At the HSE06 level, Pb5Se2I6 (C2/m) shows a calculated direct gap E_g,dir of 2.282 eV.

At the r2SCAN+rVV10 level, Na2Pb3UTe6 (C2/m, monoclinic) shows a conduction-band effective mass at 5° from [101] of 6.2 m_e, a conduction-band effective mass along b of 8.8 m_e and a conduction-band effective mass at 5° from [10−1] of 17 m_e.

At the r2SCAN+rVV10 with dielectric-dependent hybrid r2SCAN band edges level, F-43m CdSe(110) on F-43m AlSb(110) shows a VBO (CdSe relative to AlSb) of -1.31 eV.

According to r2SCAN, the (10-14) surface of SrGaGe (P63/mmc) (ending in GaGe over GaGe and 4 Sr) has a work function of 3.45 eV.

According to r2SCAN+rVV10, Tl2BaNb2O7 (C2/m, monoclinic) has an electric field gradient V_zz at Tl of -10.3 ×10²¹ V/m², a Tl quadrupolar asymmetry parameter η_Q of 0.32, an electric field gradient V_zz at Ba of 2.67 ×10²¹ V/m², a Ba quadrupolar asymmetry parameter η_Q of 0.09, a magnitude of the Ba quadrupole coupling constant of 15.2 MHz and a highest nuclear quadrupole resonance frequency of barium of 7.63 MHz.

At the r2SCAN level, Sc2InC (P63/mmc) shows an interband part of Im ε(ω) at a photon energy of 3 eV of 9.3 and an interband part of Im ε(ω) at a photon energy of 5 eV of 8.1.

At the r2SCAN+rVV10 level, C17H14FIO2S (P-1, triclinic) shows a m_e* at 8° from a of 11 m_e, a conduction-band effective mass at 20° from [1−10] of 16 m_e and an electron effective mass along a direction 12° from the reciprocal axis c* of 34 m_e.

According to r2SCAN+rVV10, BaAgSn2S6 (C2/c, monoclinic) has a Drude plasma energy ħΩ_p of 0.97 eV, an rms band velocity at the Fermi level of 1.71 ×10⁵ m/s, an interconnect figure of merit ρλ of 95.0 ×10⁻¹⁶ Ω m², a lowest Drude plasma frequency of 0.80 eV, a plasma frequency along the direction where it is highest of 1.19 eV and a best-axis ρλ of 66.2 ×10⁻¹⁶ Ω m².

According to r2SCAN, Mg4B6O12S (I-43m, cubic) has a powder d_eff of 0.79 pm/V, a max. d_SHG (all polarizations parallel) of 1.08 pm/V, a RI of 1.686 and a Miller's delta of 0.127 pm/V.

At the r2SCAN level, a (2-1-11)-oriented Ti6ON2 surface (P-31m, trigonal) (terminated by 3 Ti over ON2) shows a surface energy of 1.88 J/m².

At the r2SCAN+U level, MgMn4O8 (R-3m, rhombohedral) shows an antiferromagnetic ordering temperature of 100 K, a MFA critical temperature T_c of 211 K, a θ_CW of -73 K, a magnon bandwidth of 55 meV, a spin-wave velocity v_sw (maximum) of 1.9 km/s and a lowest spin-wave speed c_min of 0.37 km/s.

According to HSE06, NaCl-type InSb has a calculated band gap E_g of 0.00 eV. When InSb (zincblende, F-43m) is measured, the band gap is 0.17 eV (300 K).

According to r2SCAN, a carbon atom occupying a nitrogen lattice site neighboring a germanium atom occupying a gallium lattice site in GaN has a trap level E_t − E_v (+/0) of -0.13 eV.

According to r2SCAN+D4, the (30-2) surface of C6N4 (P21/c) has a surface energy of 0.15 J/m².

According to SevenNet-0 (machine-learned potential), CaZrNi2Sb2 (R3m) has a volume per atom of 20.9 Å^3/atom.

At the HSE06 level, C3H8ON2 (P2_12_12, orthorhombic) shows a calculated minimum vertical gap between the valence and conduction bands of 6.22 eV and a calculated E_g^SOC of 6.22 eV.

At the r2SCAN+rVV10 level, BaMgAsF (P6_3mc, hexagonal) shows a volume per atom of 24.3 Å^3/atom.

According to r2SCAN, Pd8In2Sn (C2/m, monoclinic) has an ε_1 at 633 nm of -6.4 and an ε_2 at 633 nm of 15.

According to r2SCAN, a (101)-oriented Sr4Ca5 surface (I4/mmm, tetragonal) (terminated by SrCa2 over Sr2Ca) has a work function of 2.64 eV.

According to r2SCAN+rVV10, a film of tetragonal Sr2TiO4 (001) on tetragonal LaOF (100), lattice match 2 has a work of separation of 1.47 J/m², a minimum distance across the interface d_min of 2.39 Å and an interfacial dipole energy of -0.544 eV.

According to r2SCAN, MnFe2Al3 (Pmmm) has a volume per atom of 13.2 Å^3/atom.

At the r2SCAN+D3(BJ) level, TlGaSeTe (P-6m2) shows a unit-cell edge length a of 4.069 Å, a length of lattice vector c of 16.91 Å, a volumetric mass density of 6.584 g/cc, a mean NN distance of 2.665 Å, a d_min(Ga–first shell) of 2.446 Å and a largest Ga–ligand distance in the first coordination shell of 2.555 Å.

According to r2SCAN, La3Ni7Ga4 (C2/m, monoclinic) has a (ρλ)_max (worst transport axis) of 34.7 ×10⁻¹⁶ Ω m².

According to LAK, InAl6P2As5 (Imm2) has a calculated direct gap E_g,dir of 1.995 eV.

According to r2SCAN, ZrNi4Ga2Al (R-3m, rhombohedral) has a ⟨q_Bader⟩(Zr) of 1.63 e, a ⟨q_Bader⟩(Ni) of -0.94 e, a ⟨q_Bader⟩(Ga) of 0.11 e and a ⟨q_Bader⟩(Al) of 1.89 e.

At the r2SCAN level, TiFePt2 (P4/mmm, tetragonal) shows a formation enthalpy of -0.76 eV/atom.

According to HSE06, Al7N2P4As (R3m, rhombohedral) has a calculated band gap E_g of 0.40 eV.

According to rev-vdW-DF2, Sr2Cu (Fm-3m) has a minimum optical phonon frequency ω_min at the Γ point (imaginary modes negative) of 103.1 cm^-1.

At the r2SCAN+rVV10 level, Ta3V8Au (P3m1, trigonal) shows a formation enthalpy of -0.05 eV/atom.

According to r2SCAN, Sr2RhAuC (P4/mmm, tetragonal) has an ε_1 at 633 nm of -1.3 and an ε_2 at 633 nm of 14.

At the r2SCAN level, Sc2CoSb (P2_1/m, monoclinic) shows an occupation n_3d per Sc atom of 1.9, a normalized first moment of the occupied Sc 3d projected density of states about E_F of -1.81 eV, an occupation n_3d per Co atom of 7.9, a normalized first moment of the occupied Co 3d projected density of states about E_F of -1.79 eV, an occupation n_5s per Sb atom of 1.6 and a normalized first moment of the occupied Sb 5s projected density of states about E_F of -10.20 eV.

At the r2SCAN+rVV10 level, Mg2PtAg (Fm-3m, cubic) shows a volumetric mass density of 8.91 g/cc, a formation energy with respect to competing phases of -14 meV per atom, an E_coh per atom of 3.79 eV/atom and a density of states at the Fermi energy of 0.30 per eV per atom.